Computed values

According to r2SCAN, Cu2 Eu1 Sb2 (space group P4/nmm, no. 129) has a modulus of rigidity (G) of 19 GPa and a modulus of elasticity in tension of 53 GPa.

At the r2SCAN level, h-zirconium ruthenium phosphide (space group P-62m, no. 189) shows a modulus of rigidity (G) of 95.5 GPa and a modulus of elasticity in tension of 251 GPa.

According to r2SCAN, Cu2 Mn3 O8 (space group C2/m, no. 12) has a modulus of rigidity (G) of 76 GPa and a modulus of elasticity in tension of 196 GPa.

At the r2SCAN+rVV10 level, Au1 Gd1 Sb1 (space group P63/mmc, no. 194) shows a modulus of rigidity (G) of 38 GPa and a modulus of elasticity in tension of 99 GPa.

According to r2SCAN+rVV10, BiScSe3 (space group Pnma) has a modulus of rigidity (G) of 20 GPa and a modulus of elasticity in tension of 51 GPa.

At the r2SCAN level, P10 Si7 Sr1 (space group P1, no. 1) shows a modulus of rigidity (G) of 36.3 GPa and a modulus of elasticity in tension of 90 GPa.

According to PBE, B3 Ru2 (space group P63/mmc, no. 194) has a modulus of rigidity (G) of 179 GPa and a modulus of elasticity in tension of 448 GPa.

At the r2SCAN level, As1 Be1 P1 Si1 (space group Cc, no. 9) shows a modulus of rigidity (G) of 70 GPa and a modulus of elasticity in tension of 168 GPa.

At the r2SCAN level, rutile ruthenium dioxide (no spin) shows a modulus of rigidity (G) of 106 GPa and a modulus of elasticity in tension of 283 GPa.

According to r2SCAN+rVV10, RhPdAg2Cd4 (space group P4mm) has a modulus of rigidity (G) of 24 GPa and a modulus of elasticity in tension of 68 GPa.

According to r2SCAN, B1 C6 (space group R-3m, no. 166) has a modulus of rigidity (G) of 393 GPa and a modulus of elasticity in tension of 887 GPa.

According to r2SCAN+U, F6 Hf1 Ni1 (space group R-3, no. 148) has a modulus of rigidity (G) of 27 GPa and a modulus of elasticity in tension of 51 GPa.